Computed values

amorphous Ti60Ta21Nb19 oxide was studied in r2SCAN+rVV10 (remark: a learned potential made the glass), where its harmonic cV at 100 K equals 0.190 J/(g K), its harmonic cV at 150 K equals 0.296 J/(g K), its harmonic cV at 200 K equals 0.380 J/(g K), its harmonic cV at 250 K equals 0.443 J/(g K), its harmonic cV at 300 K equals 0.490 J/(g K) and its harmonic cV at 400 K equals 0.551 J/(g K).
amorphous Co83P17 was studied in r2SCAN meta-GGA (remark: a learned potential made the glass), where its harmonic cV at 100 K equals 0.236 J/(g K), its harmonic cV at 150 K equals 0.325 J/(g K), its harmonic cV at 200 K equals 0.373 J/(g K), its harmonic cV at 250 K equals 0.400 J/(g K), its harmonic cV at 300 K equals 0.417 J/(g K) and its harmonic cV at 400 K equals 0.435 J/(g K).
amorphous silicon-boron-carbon-hydrogen (30 at.% Si, 6 at.% B, 50 at.% C and 14 at.% H, 2.181 g/cc) was studied in r2SCAN+rVV10 (remark: a learned potential made the glass), where its harmonic cV at 100 K equals 0.179 J/(g K), its harmonic cV at 150 K equals 0.357 J/(g K), its harmonic cV at 200 K equals 0.533 J/(g K), its harmonic cV at 250 K equals 0.692 J/(g K), its harmonic cV at 300 K equals 0.830 J/(g K) and its harmonic cV at 400 K equals 1.04 J/(g K).
Within r2SCAN+rVV10, a-Sb0.4Se0.38S0.22 (remark: a learned potential made the glass) is found to have a harmonic cV at 100 K of 0.208 J/(g K), a harmonic cV at 150 K of 0.245 J/(g K), a harmonic cV at 200 K of 0.262 J/(g K), a harmonic cV at 250 K of 0.272 J/(g K), a harmonic cV at 300 K of 0.277 J/(g K) and a harmonic cV at 400 K of 0.283 J/(g K).